Calculated properties

At the r2SCAN level, VSbSe4O12 (P2_1/c, #14) shows a nearest neighbours (Se–O) of 1.66 Å, a nearest neighbours (Sb–O) of 1.97 Å and a nearest neighbours (V–O) of 1.99 Å.

According to r2SCAN, orthorhombic EuF3 has a nearest neighbours (Eu–F) of 2.34 Å.

At the r2SCAN level, Zr2NS (P6_3/mmc, #194) shows a nearest neighbours (Zr–N) of 2.28 Å and a nearest neighbours (Zr–S) of 2.68 Å.

At the r2SCAN level, Al6Au12La (R-3m, #166) shows a nearest neighbours (Au–Al) of 2.60 Å and a nearest neighbours (La–Au) of 3.16 Å.

According to r2SCAN, TlLa2Ge2 (P4/mbm, #127) has a nearest neighbours (Ge–Ge) of 2.50 Å, a nearest neighbours (La–Ge) of 3.17 Å and a nearest neighbours (Tl–Ge) of 3.19 Å.

According to r2SCAN, Au4Ag5Pt2 (P2/m, #10) has a nearest neighbours (Pt–Pt) of 2.65 Å, a nearest neighbours (Pt–Ag) of 2.77 Å, a nearest neighbours (Pt–Au) of 2.78 Å, a nearest neighbours (Ag–Ag) of 2.82 Å and a nearest neighbours (Au–Au) of 2.82 Å.

At the r2SCAN+rVV10 level, UEr2Cs2S6 (C2/m, #12) shows a nearest neighbours (U–S) of 2.71 Å, a nearest neighbours (Er–S) of 2.72 Å and a nearest neighbours (Cs–S) of 3.48 Å.

According to r2SCAN, Cd2PdMg6 (P-62m, #189) has a nearest neighbours (Mg–Pd) of 2.69 Å and a nearest neighbours (Mg–Cd) of 3.00 Å.

At the r2SCAN level, Zn6Y2Ge3 (P-62m, #189) shows a nearest neighbours (Zn–Ge) of 2.46 Å, a nearest neighbours (Zn–Zn) of 2.48 Å and a nearest neighbours (Y–Ge) of 3.07 Å.

According to r2SCAN+rVV10, EuRbCl3 (Pnma, #62) has a nearest neighbours (Eu–Cl) of 2.83 Å and a nearest neighbours (Rb–Cl) of 3.24 Å.

At the r2SCAN+rVV10 level, IrTe3 (P21/c) shows a nearest neighbours (Ir–Te) of 2.58 Å.

At the r2SCAN level, KAuS2O8 (P-1, #2) shows a nearest neighbours (S–O) of 1.44 Å, a nearest neighbours (Au–O) of 2.00 Å and a nearest neighbours (K–O) of 2.86 Å.

According to r2SCAN, Rh4IrPt4 (I4/mmm) has a nearest neighbours (Rh–Rh) of 2.68 Å and a nearest neighbours (Ir–Pt) of 2.73 Å.

According to r2SCAN+rVV10, C17H12ClNO (P-1, #2) has a nearest neighbours (H–N) of 1.02 Å, a nearest neighbours (C–H) of 1.08 Å, a nearest neighbours (C–O) of 1.23 Å, a nearest neighbours (C–C) of 1.37 Å and a nearest neighbours (C–Cl) of 1.74 Å.

According to r2SCAN, CuFr2H3 (C2/c, #15) has a nearest neighbours (Cu–H) of 1.61 Å and a nearest neighbours (Fr–H) of 3.19 Å.

At the r2SCAN level, MnMoTa2 (Fm-3m, #225) shows a nearest neighbours (Ta–Mn) of 2.72 Å and a nearest neighbours (Ta–Mo) of 2.72 Å.

At the r2SCAN+rVV10 level, La2GeS5 (P2_1/c, #14) shows a nearest neighbours (Ge–S) of 2.18 Å and a nearest neighbours (La–S) of 2.81 Å.

At the r2SCAN level, PtMo5V6 (Immm, #71) shows a nearest neighbours (V–Mo) of 2.61 Å and a nearest neighbours (V–Pt) of 2.68 Å.

According to r2SCAN, PaK3O4 (Cmmm, #65) has a nearest neighbours (Pa–O) of 2.03 Å and a nearest neighbours (K–O) of 2.68 Å.

At the r2SCAN+U level, Li3CoMnO6 (C2) shows a nearest neighbours (Co–O) of 1.83 Å, a nearest neighbours (Mn–O) of 1.87 Å and a nearest neighbours (Li–O) of 2.00 Å.

At the r2SCAN+rVV10 level, TaMnSe4 (C2/m, #12) shows a nearest neighbours (Mn–Se) of 2.54 Å and a nearest neighbours (Ta–Se) of 2.55 Å.